First-principles data

crystal  space group  system  functional  result
HfMo2O8 (hafnium molybdate)  P-3m1  two-dimensional crystal, 1L  MS0  surface electron affinity χ 5.35 eV
WLaBa2O6  P4/mnc  -  r²SCAN  mean atomic volume 16.0 Å³/atom